DFT results

* orthorhombic As₄BiSn₃ (Cmmm): r2SCAN+rVV10 shear elastic modulus 39.4 GPa, Young's modulus 100 GPa, Poisson ratio (ν) 0.27, crystallographic density Dx 7.41 g/cm^3, hydrostatic bulk modulus 73.6 GPa, elastic anisotropy index Aᵁ 1.0